Calculated properties

HSE06 predicts that MoBr3 (P63/mcm) has an electronic permittivity of 4.26, a refractive index of 2.06, a birefringence of 0.474, a reflectance below the gap of 0.121 and an electronic polarisability of 14.9 Å³ per formula unit.